PET-MAD-S 1.6 (machine-learned potential) gives Sr2PdPtH8 [C2/m] a minimum optical phonon frequency ω_min at the Γ point (imaginary modes negative) of 63.23 1/cm.